Simulation summary

Cu3In (#139); HSE; volume of the unit cell 114.4 Å³; number of atoms in the cell 8
RuPd3 (#221); WC; volume of the unit cell 57.19 Å³; number of atoms in the cell 4
Ti2VWSi8 (C222); r²SCAN; volume of the unit cell (Z = 2) 322.2 Å³
AuInSe2 (R3m); PET-MAD-S 1.6 (machine-learned potential); volume of the unit cell (hexagonal axes) 274.1 Å³; number of atoms in the cell 12
C (Fd-3m); GGA-PBE; volume of the unit cell 45.54 Å³; number of atoms in the cell 8; volume per atom 5.693 Å³
Mg2Hg2S3Te (#160); r²SCAN; volume of the unit cell (hexagonal axes) 645.7 Å³; number of atoms in the cell 24
UB4 (#127); vdW-DF-cx; volume of the unit cell 193.2 Å³; number of formula units Z 4
TlVO3 (#57); r²SCAN+rVV10; volume of the unit cell 322.4 Å³; number of formula units Z 4
Ag4MnO3S (#2); r²SCAN+rVV10; volume of the unit cell (Z = 8) 1036 Å³
Ge7Sn (P3m1); SevenNet-l3i5 (machine-learned potential); volume of the unit cell 201.2 Å³; number of atoms in the cell 8
ZrRuFeSn (#216); GGA-PBEsol; volume of the unit cell 249.1 Å³; number of formula units Z 4
YSc2In2N5 (#12); SevenNet-0 (machine-learned potential); volume of the unit cell 511.4 Å³; number of atoms in the cell 40
Pd2HfGe2 (#139); mBEEF; volume of the unit cell 164.0 Å³; number of formula units Z 2
WTaPd4 (#123); GGA-PBEsol; volume of the unit cell 90.45 Å³; number of formula units Z 1
D022 VAl3; r²SCAN+rVV10; volume of the unit cell 115.0 Å³; number of formula units Z 2; volume per atom 14.38 Å³
In6N5P (P31m); r²SCAN; volume of the unit cell 203.7 Å³; number of formula units Z 1; volume per atom 16.97 Å³